## epsilon-Ni3N
r2SCAN results
isobaric heat capacity at 300 K: 86.4 J/(mol K)
specific heat capacity at 300 K: 0.455 J/(g K)
electronic contribution to the heat capacity: 1.6 J/(mol K)

## Zn2Ni12CuAg (space group #65), (001) biaxial strain, ε = -1.5%
PBEsol+DMFT results
coefficient of the T-linear term in the electronic heat capacity: 170.2 mJ/(mol K²)

## La2Ni3SnGe4 (space group #115)
r2SCAN results
E_above_hull: 77 meV per atom
cohesive energy per atom: 4.67 eV per atom
total density of states (TDOS) at EF: 0.35 per eV per atom
bare linear specific-heat coefficient γb: 8.2 mJ/(mol K²)
density: 7.74 g/cm^3
formation energy per atom including spin-orbit coupling: -0.612 eV per atom

## CaGa2As2 (space group #166)
r2SCAN results
constant-volume heat capacity at 50 K: 36.5 J/(mol K)
constant-volume heat capacity at 100 K: 80.5 J/(mol K)
constant-volume heat capacity at 200 K: 110.5 J/(mol K)
constant-volume heat capacity at 298 K: 118.0 J/(mol K)
constant-volume heat capacity at 600 K: 123.0 J/(mol K)
constant-volume heat capacity at 1000 K: 124.0 J/(mol K)

## BN (space group #44)
a learned potential, quasi-harmonic to first order, at constant pressure, on a structure that the potential relaxed and DFT didn't results
heat capacity at constant pressure at 300 K by a learned potential: 18.8 J/(mol K)
experiment: BN (hexagonal (graphite-like), P63/mmc): heat capacity 20 J/(mol K) (300 K, approximate)

## Ni4Zn3Al (space group #139), at the lattice parameters of Pt4Zn3Al
PBEsol+DMFT results
coefficient of the T-linear term in the electronic heat capacity: 10.704 mJ/(mol K²)

## high-pressure monoclinic NbS3
r2SCAN+rVV10 results
S_vib at 50 K: 5.6 J/(mol K)
S_vib at 100 K: 22.4 J/(mol K)
S_vib at 200 K: 62.4 J/(mol K)
S_vib at 298 K: 94.8 J/(mol K)
S_vib at 600 K: 159.2 J/(mol K)
S_vib at 1000 K: 208.8 J/(mol K)

## Li2SrCu2Sb2 (space group #166)
r2SCAN results
E_above_hull: 7 meV per atom
cohesive energy per atom: 3.19 eV per atom
total density of states (TDOS) at EF: 0.11 per eV per atom
bare linear specific-heat coefficient γb: 1.82 mJ/(mol K²)
density: 5.24 g/cm^3
formation energy per atom including spin-orbit coupling: -0.641 eV per atom

## Sc2In3UTe6 (space group #12)
r2SCAN+rVV10 results
E_above_hull: 50 meV per atom
cohesive energy per atom: 4.01 eV per atom
total density of states (TDOS) at EF: 0.04 per eV per atom
bare linear specific-heat coefficient γb: 1.1 mJ/(mol K²)
density: 6.26 g/cm^3
formation energy per atom including spin-orbit coupling: -0.878 eV per atom

## Hf4Co (space group #87), at a pressure of 6 GPa
PBEsol+DMFT results
coefficient of the T-linear term in the electronic heat capacity: 12.900 mJ/(mol K²)

## PdCu2Te6 (space group #162)
PBEsol+DMFT results
coefficient of the T-linear term in the electronic heat capacity: 10.611 mJ/(mol K²)

## Sr6PdAg5 (space group #65)
r2SCAN results
E_above_hull: 66 meV per atom
cohesive energy per atom: 2.72 eV per atom
total density of states (TDOS) at EF: 0.72 per eV per atom
bare linear specific-heat coefficient γb: 20.3 mJ/(mol K²)
density: 5.63 g/cm^3

## zinc-blende CdTe
r2SCAN+rVV10 results
S_vib at 50 K: 21.4 J/(mol K)
S_vib at 100 K: 45.2 J/(mol K)
S_vib at 200 K: 76.2 J/(mol K)
S_vib at 298 K: 95.4 J/(mol K)
S_vib at 600 K: 129.8 J/(mol K)
S_vib at 1000 K: 155.2 J/(mol K)
experiment: standard entropy 100 J/(mol K) (single crystal, 298 K)

## TiPdZn (space group #40)
r2SCAN results
E_above_hull: 21 meV per atom
cohesive energy per atom: 3.92 eV per atom
total density of states (TDOS) at EF: 0.42 per eV per atom
bare linear specific-heat coefficient γb: 2.97 mJ/(mol K²)
density: 8.18 g/cm^3

## Ti3Te (space group #223)
PBEsol results
lowest zone-centre optic mode frequency (negative when imaginary): 103.5 cm^-1
mean coefficient of linear thermal expansion at T = 300 K: 10.71 ppm/°C
Grüneisen parameter at 300 K: 1.723
constant-pressure heat capacity at 300 K: 99.36 J/(mol K)
entropy at 298.15 K: 130.32 J/(mol K)

## Mg3Ni3MnO8 (space group R-3m)
r2SCAN+U results
S_vib at 50 K: 4 J/(mol K)
S_vib at 100 K: 34 J/(mol K)
S_vib at 200 K: 132 J/(mol K)
S_vib at 298 K: 231 J/(mol K)
S_vib at 600 K: 454 J/(mol K)
S_vib at 1000 K: 636 J/(mol K)